Formula  Space group  Functional  Spin moment of Ni [μB]
Ni3S2  R32  r²SCAN+rVV10  0.00